First-principles data

MgAs2O6 [P-31m], (11-20) surface, 9.6 Å film; r²SCAN+D3(BJ); E_vac − E_VBM 8.01 eV
V4Pd [Fmmm]; vdW-DF3-opt2; V/N 13.5 Å³/atom